First-principles data

Compound & Symmetry & System & Functional & Remark & Result \\
\hline
ZnS & F$\bar{4}$3m, No. 216 & ruthenium interstitial migration, zinc-blende, net charge 0, unpaired electrons: 2 & r²SCAN & - & ΔE$_{m}$ for 3D migration 0.65 eV \\
LaSiP3 & P21/c & La migration by the vacancy mechanism, charge: 3, path: the easiest & r2SCAN on a learned potential's paths & - & migration energy ΔE$_{m}$ 1.55 eV \\
MoS$_{2}$ & P6$_{3}$/mmc, No. 194 & ruthenium interstitial migration, bulk 2H, net charge 0 & HSE & At the highest saddle the closed shell isn't the lowest electronic state; If the spin changes on the way, to 2 unpaired electrons, the barrier in r2SCAN could be as low as 0.87 eV; If the spin changes on the way, to 2 unpaired electrons, the barrier in HSE06 could be as low as 0.78 eV & migration barrier within the (0 0 1) plane 1.23 eV \\
In$_{2}$O$_{3}$ & Ia$\bar{3}$, No. 206 & ruthenium interstitial migration, bixbyite, doubly positive & r²SCAN & At the highest saddle the closed shell isn't the lowest electronic state; If the spin changes on the way, to 2 unpaired electrons, the barrier in r2SCAN could be as low as 2.16 eV & ΔE$_{m}$ for 3D migration 2.80 eV \\
Cu$_{2}$O & Pn$\bar{3}$m, No. 224 & hydrogen interstitial migration, cuprite, singly negative & r²SCAN & The lowest form's or the saddle's largest moves, in the smaller cell and then in HSE06, add up to over 0.8 Å, so HSE06's value is less sure & ΔE$_{m}$ for 3D migration 0.22 eV \\
HfSiO$_{4}$ & - & aluminum interstitial migration, zircon-type, singly positive & r²SCAN & this method missed its lab check & ΔE$_{m}$ for three-dimensional migration 1.76 eV \\
ZnO & - & beryllium interstitial migration, doubly positive & HSE & - & migration barrier within the (0 0 1) plane 0.77 eV \\
GaN & P63mc & In migration by the interstitial mechanism, wurtzite, charge +1 & r²SCAN & In r2SCAN a form with the displaced host atom further from the guest, or the host further rearranged, lies up to 0.2 eV below the lowest compact form & migration barrier within the (0 0 1) plane 1.53 eV; upper bound on the 3D migration barrier 2.40 eV \\
HfO$_{2}$ & - & diffusion of the Ta$_\text{Hf}$-V$_\text{Hf}$ complex, monoclinic, triply negative & HSE & this method missed its lab check & migration energy E$_{m}$ parallel to [0 0 1] 3.50 eV \\
BN & - & sulfur interstitial migration, hexagonal, doubly negative & RPA+ on r2SCAN's orbitals & this method missed its lab check & migration energy within the (0 0 1) plane 0.89 eV \\
BeO & - & hydrogen interstitial migration, wurtzite, singly positive & r²SCAN & this method missed its lab check & migration energy within the (0 0 1) plane 0.72 eV \\
SiC & F$\bar{4}$3m, No. 216 & diffusion of the B$_\text{C}$-V$_\text{C}$ complex, 3C, singly positive & HSE & - & ΔE$_{m}$ for 3D migration 5.59 eV; maximum saddle-point energy of jumps in which the solute moves 3.99 eV \\